DFT results

InAuZrSc [P4mm, no. 99] by r2SCAN meta-GGA -> cell volume V (Z = 1) 83.04 Å³, volume per atom 20.76 Å³
Sn2Si5Ge [P3m1, no. 156] by GFN1-xTB (tight binding) -> cell volume V 197.8 Å³, number of formula units Z 1, volume per atom 24.73 Å³
V2HfTiN4 [P3m1, no. 156] by optB88-vdW -> cell volume V 91.61 Å³, number of formula units Z 1, volume per atom 11.45 Å³
Sr3Ir2Ga3 [Cmcm] by r2SCAN meta-GGA -> cell volume V 779.5 Å³, number of atoms in the cell 32
CrB [Cmcm] by RPBE -> cell volume V 68.00 Å³, number of formula units Z 4, volume per atom 8.500 Å³
SnSiO4 [P2, no. 3] by MACE-MPA-0 (machine-learned potential) -> cell volume V (18 atoms) 266.3 Å³
cubic perovskite FeSrO3 by SOGGA -> cell volume V (Z = 1) 54.30 Å³, volume per atom 10.86 Å³
Zr3CN2 [C2/m] by r2SCAN meta-GGA -> cell volume V 148.9 Å³, number of formula units Z 2